Calculated properties

cubic LaCl3 (lanthanum chloride) [Fm-3m] by PBEsol => volume of the conventional unit cell 342.6 Å³, number of formula units Z 4, volume per atom 21.41 Å³